First-principles data

Task: estimate the DFT-r2SCAN result for Cs2CaCl2I2 [I4/mmm] (uniaxial strain ∥ [100]: +3%, transverse dimensions constant).
Answer: lowest optical phonon at the zone centre (negative if imaginary) 29.85 cm⁻¹, mean electronic relative permittivity 2.791 and long-wavelength refractive index (mean over directions) 1.671

Task: estimate the rVV10 result for NbF4 [I4/mmm] (ε_[100] = +2%, uniaxial).
Answer: lowest optical phonon at the zone centre (negative if imaginary) 70.89 cm⁻¹